Mo3O4 [I4_1/amd] / r2SCAN+U / largest altermagnetic band splitting: 0.31 eV / average altermagnetic spin splitting: 0.051 eV